Computed values

compound	symmetry	theory	remark	result
Cs2CdSe2	Ibam	r2SCAN+rVV10	-	unit-cell volume 756.6 Å³; number of formula units Z 4
rhombohedral chromium(III) chloride	-	r2SCAN+rVV10	-	unit-cell volume (hexagonal axes, 24 atoms) 527.7 Å³
AuTe2I	Pmma	PBE+D3	-	unit-cell volume (8 atoms) 249.4 Å³
CdVO3	P4mm	DFT-PBEsol	-	unit-cell volume (5 atoms) 59.72 Å³; volume per atom 11.94 Å³
C6H11NO2	P-1	r2SCAN+D3(BJ)-ATM	-	unit-cell volume (Z = 2) 305.5 Å³
YTa3N6	I4/mmm	DFT-r2SCAN	-	unit-cell volume 513.6 Å³; number of atoms in the cell 40
KHSe	P21/m	PET-MAD-S 1.6 (machine-learned potential)	doubtful: it relaxed to a cell whose proportions differ from the given one's by over 8%	unit-cell volume (6 atoms) 154.2 Å³
Ca5Mg4Al	P4/mmm	PET-OMat-S (machine-learned potential)	-	unit-cell volume 299.2 Å³; number of formula units Z 1
FeNiGe	P-62m	SevenNet-l3i5 (machine-learned potential)	-	unit-cell volume 111.9 Å³; number of atoms in the cell 9
Sr2Au3Zn	Fmmm	DFT-r2SCAN	-	unit-cell volume 1210 Å³; number of atoms in the cell 48
TaNb2MoAs8	Pm	DFT-PBEsol	-	unit-cell volume 209.2 Å³; number of atoms in the cell 12; volume per atom 17.43 Å³
LaCuAs2	I4/mmm	DFT-r2SCAN	-	unit-cell volume (16 atoms) 333.1 Å³
Ti6PdSn	Pm-3	DFT-r2SCAN	-	unit-cell volume (Z = 1) 135.1 Å³
Cu6SnWSe7S	R3m	DFT-PBEsol	-	unit-cell volume (hexagonal axes) 1027 Å³; number of atoms in the cell 48; volume per atom 21.40 Å³
SrCu3O4	Cmmm	DFT-r2SCAN	-	unit-cell volume 212.4 Å³; number of atoms in the cell 16; volume per atom 13.28 Å³
LiLaOTe	P4/nmm	r2SCAN+rVV10	-	unit-cell volume (Z = 2) 171.0 Å³
RuPdGe	P4/nmm	DFT (LDA)	-	unit-cell volume 87.96 Å³; number of formula units Z 2
NaLi2Ba3SbBi2	Imm2	SevenNet-l3i5 (machine-learned potential)	-	unit-cell volume (36 atoms) 1259 Å³
Lu2MoO6	I-42m	DFT-PBEsol	-	unit-cell volume (Z = 2) 240.0 Å³; volume per atom 13.33 Å³
In2GaAlAsP3	Cm	DFT-PBEsol	-	unit-cell volume 373.0 Å³; number of formula units Z 2
Ca2Cu2CrO5	Cmmm	PBE+U	-	unit-cell volume 250.0 Å³; number of formula units Z 2
SrHfBi2Sb4	P4/mmm	DFT (LDA)	-	unit-cell volume 215.6 Å³; number of atoms in the cell 8; volume per atom 26.95 Å³
scheelite-type zirconium germanate	-	LAK	-	unit-cell volume 258.5 Å³; number of atoms in the cell 24; volume per atom 10.77 Å³
PbSnSeTe	P4/mmm	DFT (LDA)	-	unit-cell volume 116.1 Å³; number of formula units Z 1